Calculated properties

orthorhombic CoZrB4 [Pbam, no. 55]; r2SCAN meta-GGA; 4d orbital population per Zr atom (occupied states): 2.9; band center ε_4d − E_F of occupied Zr states: -4.35 eV; 3d orbital population per Co atom (occupied states): 7.8; band center ε_3d − E_F of occupied Co states: -2.62 eV; 2p orbital population per B atom (occupied states): 2.6; band center ε_2p − E_F of occupied B states: -5.56 eV